First-principles data

We ran GW (G0W0 from r2SCAN) on BiSbS3 in Pnma and found that its calculated lowest direct bandgap is 1.97 eV, its quasiparticle residue at the top of the valence band is 0.75, its spectral weight of the quasiparticle peak at the CBM is 0.79, its calculated fundamental gap including spin–orbit effects is 1.48 eV and its calculated minimum direct band gap with spin-orbit coupling is 1.51 eV. We ran r2SCAN+U on the magnesium manganese scandium oxide MgMnScO4 in #8 and found that its calculated lowest direct bandgap is 1.15 eV. When the lanthanum magnesium titanium nitride LaMgTiN3 in #62 is calculated with DFT-r2SCAN, the calculated lowest direct bandgap is 2.46 eV. When CoGeS in P21 is calculated with DFT-HSE06, the calculated lowest direct bandgap is 1.01 eV and the calculated fundamental gap including spin–orbit effects is 0.94 eV.